{"compound": "CsTl3Cl4", "space_group": "Im-3m", "method": "r2SCAN+rVV10", "volume of the unit cell [Å³]": 464.3, "number of atoms in the cell": 16, "volume per atom [Å³]": 29.02}
{"compound": "monoclinic Fe3Li8N6", "space_group": "#9", "method": "r²SCAN", "volume of the unit cell (Z = 4) [Å³]": 658.9}
{"compound": "Ti3Fe5RuSi3", "space_group": "Imm2", "method": "GGA-PBEsol", "volume of the unit cell (24 atoms) [Å³]": 276.0, "volume per atom [Å³]": 11.50}
{"compound": "rhombohedral Al3NiW2", "space_group": "#166", "method": "EAM (force field)", "remark": "doubtful: it relaxed to a cell whose proportions differ from the given one's by over 8%", "volume of the unit cell (hexagonal axes, 18 atoms) [Å³]": 274.9, "volume per atom [Å³]": 15.27}
{"compound": "tetragonal InNi2ScN", "space_group": "#123", "method": "GGA-PBEsol", "volume of the unit cell (5 atoms) [Å³]": 66.27, "volume per atom [Å³]": 13.25}
{"compound": "AgAuSe2", "space_group": "P21/c", "method": "HSE", "volume of the unit cell (Z = 2) [Å³]": 187.0}
{"compound": "orthorhombic ordered MgSe0.25S0.25Te0.5", "space_group": "#40", "method": "PET-MAD-S 1.6 (machine-learned potential)", "volume of the unit cell (32 atoms) [Å³]": 920.8}
{"compound": "monoclinic Sn2CuAs3", "space_group": "#9", "method": "r²SCAN", "volume of the unit cell (Z = 4) [Å³]": 613.7}